Cs6OTeS [#156] by r²SCAN => unit cell volume 360.8 Å³, number of formula units Z 1, volume per atom 40.08 Å³
PdNiB2 [#31] by HSE => unit cell volume 72.90 Å³, number of atoms in the cell 8, volume per atom 9.113 Å³
TaNbW2 [#225] by r²SCAN => unit cell volume 268.8 Å³, number of formula units Z 4
half-Heusler TiPtSn [#216] by GGA-PBEsol => unit cell volume (12 atoms) 233.1 Å³